DFT results

formula, space group, system, theory, remark, result
V2FePt2, C2/m, -, r2SCAN meta-GGA, -, V spin moment magnitude (with SOC) 1.43 μB; Fe spin moment magnitude (with SOC) 2.89 μB; net spin magnetisation including spin-orbit coupling 0.38 μB per formula unit
fcc Au(111)/monoclinic Bi2Se3O10(110) stack, -, -, r2SCAN+rVV10 with HSE06 band edges, this method failed a lab check: a barrier's change between two metals on one substrate, E_F − E_v at the interface 3.00 eV
PdP2O6, Pmna, 600 K, r2SCAN meta-GGA, -, phononic part of the thermal conductivity 6.7 W/(m K); κ_lat without phonon-isotope scattering 6.8 W/(m K); lattice thermal conductivity at a grain size of 100 nm 5.2 W/(m K); lattice thermal diffusivity 2.6 mm²/s; heat capacity at constant volume (C_v) 2.58 MJ/(m³ K); heat-capacity-weighted phonon–phonon linewidth in per cent of frequency 2.5
La9Sc7O24, P-1, -, r2SCAN meta-GGA, -, compression modulus 158 GPa
Na2ZnSiTe4, I-4, at 2 GPa, GGA-PBEsol, -, directionally averaged hole effective mass (harmonic mean) 0.360 m_e; stiffness matrix element C11 58.85 GPa; stiffness matrix element C12 32.18 GPa; stiffness matrix element C13 26.40 GPa; stiffness matrix element C33 25.57 GPa
GaSe(0001) (P63/mmc)/chalcopyrite CuInTe2(001) heterojunction, -, -, r2SCAN+rVV10 with HSE06 band edges, -, valence band offset ΔE_v (positive if lower in CuInTe2) 0.23 eV; conduction band offset ΔE_c (positive if lower in CuInTe2) 1.20 eV
MgTaN2, I41/amd, -, r2SCAN meta-GGA, -, compression modulus 263 GPa
TiCo2, P63/mmc, -, r2SCAN meta-GGA, -, first-neighbor distance r(Co–Co) 2.32 Å; d_NN(Ti–Co) 2.74 Å
Na4TlY3O8, R-3m, -, r2SCAN meta-GGA, -, formation enthalpy -2.6 eV/atom
BaIn(BF4)F2, P1, electrons, r2SCAN + spin-orbit coupling, -, highest power factor normalised by the relaxation time at 300 K 3.8 ×10¹⁰ W/(m K² s); highest power factor normalised by the relaxation time at 600 K 12 ×10¹⁰ W/(m K² s); highest power factor normalised by the relaxation time at 900 K 21 ×10¹⁰ W/(m K² s)
ScTi3Pd12, P4/mmm, -, r2SCAN meta-GGA, -, compression modulus 188 GPa
Cu2MoTe4, I-42m, holes, HSE06 + spin-orbit coupling, -, highest power factor normalised by the relaxation time at 300 K 5.6 ×10¹⁰ W/(m K² s); highest power factor normalised by the relaxation time at 600 K 17 ×10¹⁰ W/(m K² s); highest power factor normalised by the relaxation time at 900 K 32 ×10¹⁰ W/(m K² s)
CaPd4P2, P42/mnm, -, r2SCAN meta-GGA, -, "ε″ (interband, 0.5 eV) 91; ε″ (interband, 0.75 eV) 67; ε″ (interband, 1 eV) 36; ε″ (interband, 1.25 eV) 23; ε″ (interband, 1.5 eV) 21; ε″ (interband, 2 eV) 13"
4Hc-tantalum(IV) selenide (0001), -, "top layer Se, then Ta", r2SCAN+rVV10, -, mean E_surf 0.19 J m-2; cleavage energy per unit area 24.0 meV/Å^2; azimuthally averaged mean surface stress (tensile > 0) -0.1 N/m
SrPdP, P63/mmc, -, r2SCAN meta-GGA, -, phonon energy at 50% accumulation of the 77 K electrical resistivity 10 meV
LaPbSbO6, P312, "+2% biaxial strain in the (11-20) plane, other dimensions held", SCAN, -, calculated lowest direct bandgap 2.442 eV